First-principles data

DFT-r2SCAN run on orthorhombic ordered Sn0.6Si0.1Ge0.3 (Imm2) finished: unit cell volume = 594.7 Å³, number of atoms in the cell = 20
DFT-HSE06 run on monoclinic Nb2WTaC4 (Cm) finished: unit cell volume (16 atoms) = 177.7 Å³